Calculated properties

Task: estimate the r2SCAN result for AgCd2GaSe4 (I-42m).
Answer: lowest optical phonon at the zone centre (negative if imaginary) 33.01 cm⁻¹, mean linear thermal expansion coefficient at 300 K 4.941 10⁻⁶/K, mean Grüneisen parameter at 300 K 0.546, heat capacity at constant pressure at 300 K 192.00 J/(mol K) and entropy at 298.15 K 337.44 J/(mol K)

Q: What does PBEsol+DMFT give for PtNi3 (C2/m)?
A: The electronic heat capacity coefficient γ is 48.24 mJ/(mol K²).

Task: estimate the r2SCAN, harmonic, at constant volume result for KSbB2O6 (Cc).
Answer: harmonic heat capacity at 298 K by r2SCAN 158 J/(mol K)

Task: estimate the r2SCAN result for AgCO3 (C2/c).
Answer: isochoric heat capacity (50 K) 20.5 J/(mol K), isochoric heat capacity (100 K) 44.0 J/(mol K), isochoric heat capacity (200 K) 67.5 J/(mol K), isochoric heat capacity (298 K) 81.0 J/(mol K), isochoric heat capacity (600 K) 105.0 J/(mol K) and isochoric heat capacity (1000 K) 116.0 J/(mol K)

Task: estimate the r2SCAN result for ScMg2Ni9 (R-3m).
Answer: energy above hull 13 meV/atom, cohesive energy 4.33 eV/atom, states at Fermi level 0.66 per eV per atom, unenhanced Sommerfeld coefficient 18.6 mJ/(mol K²) and density 6.82 g/cm³

Task: estimate the PBEsol+DMFT result for Fe3CoMn2 (P4/mmm) (at 5 GPa).
Answer: electronic heat capacity coefficient γ 38.874 mJ/(mol K²)

Q: What does PBEsol+DMFT give for PdSe2 (Pa-3)?
A: The electronic heat capacity coefficient γ is 5.040 mJ/(mol K²).

Q: What does PBEsol+DMFT give for a (100)-oriented film of CaCo2Si2 (thickness ~10 Å, Zn replacing the outermost Co atoms)?
A: The electronic heat capacity coefficient γ is 9.160 mJ/(mol K²).